Simulation summary

formula  symmetry  system  theory  remark  result  lab value
Ca2NiIrO6  C2/m  -  hybrid DFT (HSE06)  -  largest absolute integrated magnetization in any Ni atomic sphere 1.69 μ_B; largest absolute integrated magnetization in any Ir atomic sphere 1.22 μ_B; largest absolute integrated magnetization in any O atomic sphere 0.20 μ_B  -
wurtzite CdS  P6₃mc  -  rVV10  -  lattice parameter a 4.200 angstrom; lattice parameter c 6.846 angstrom  a = 4.137 Å (wurtzite, 300 K)
Rb2NbCl6  I4/mmm  -  r2SCAN+rVV10  -  shear elastic modulus 8.2 GPa; modulus of elasticity 21.5 GPa; Poisson ratio (ν) 0.31; density ρ 3.20 g/cm³; bulk modulus B 18.8 GPa; Ranganathan–Ostoja-Starzewski anisotropy index 0.40  -
FePd₆Ag  P4/mmm  -  DFT (r2SCAN)  -  net magnetic moment μ 0.7 μB/atom  -
C₁₄H₁₄ClN₃O  P-1  -  r2SCAN+rVV10  -  electron occupation of the 2p subshell per carbon atom 2.7; centroid of the occupied C 2p PDOS (E_VBM = 0) -5.12 eV; electron occupation of the 1s subshell per hydrogen atom 0.6; centroid of the occupied H 1s PDOS (E_VBM = 0) -6.38 eV; electron occupation of the 2p subshell per oxygen atom 4.7; centroid of the occupied O 2p PDOS (E_VBM = 0) -5.19 eV  -
SnO  Cmce  -  GLLB-SC  -  me* 0.34 mₑ  -
RhPd₂Au  R-3m  -  DFT (r2SCAN)  -  calculated band-gap energy 0.0 eV  -
pavonite (AgBi₃S₅)  -  holes in the valence band  r2SCAN with spin–orbit coupling  The undoped crystal's own electrons and holes change the coefficient by 10 μV/K or more up to 10¹⁹ per cm³ at 600 K and up to 10²⁰ at 900 K, and the second set's often at heavier doping and lower temperature too. Those values, of which some even have their sign reversed, hang on the gap, and on giving electrons and holes the same relaxation time. r2SCAN usually makes a gap too narrow  thermoelectric power at 600 K and a carrier density of 1e+19 cm⁻³ 354 uV/K; thermoelectric power at 600 K and a carrier density of 1e+20 cm⁻³ 254 uV/K; thermoelectric power at 600 K and a carrier density of 1e+21 cm⁻³ 106 uV/K  -
SnSiSe₃  P-31m  -  hybrid DFT (HSE06)  -  calculated band-gap energy 0.0 eV  -
Fe₂CoIr₅  I4/mmm  -  DFT (r2SCAN)  -  electron occupation of the 3d subshell per iron atom 6.5; occupied Fe 3d band center relative to the Fermi level -3.55 eV; electron occupation of the 3d subshell per cobalt atom 7.6; occupied Co 3d band center relative to the Fermi level -2.61 eV; electron occupation of the 5d subshell per iridium atom 8.0; occupied Ir 5d band center relative to the Fermi level -3.51 eV  -
FeNi₃  C2/m  -  DFT (r2SCAN)  -  nearest-neighbour spacing d(Ni–Ni) 2.45 angstrom; nearest-neighbour spacing d(Fe–Fe) 2.48 angstrom  -
film of GaP(110) on Cu₃NbS₄(110)  -  -  r2SCAN+rVV10  -  work of separation 0.759 J/m²; minimum interfacial distance 2.21 angstrom; potential step due to the interface dipole -1.28 eV  -